* P63mc CdS(10-10) on P21/m V2O5(001): r²SCAN+rVV10 with HSE06 band edges valence offset (film less substrate) 1.97 eV, conduction offset (film less substrate) 1.33 eV
* YScO3(100)/CuGaS2(110) heterostructure: r²SCAN+rVV10 with HSE06 band edges valence offset (film less substrate) -2.45 eV, conduction offset (film less substrate) 1.67 eV
* KLaO2(10-14)/ZrMo2O8(001) heterostructure: r²SCAN+rVV10 with HSE06 band edges valence offset (film less substrate) 1.87 eV, conduction offset (film less substrate) 2.67 eV
* I4/mmm Na3PaF8(110) on F-43m AlSb(110): r²SCAN+rVV10 with HSE06 band edges valence offset (film less substrate) -5.92 eV, conduction offset (film less substrate) -1.17 eV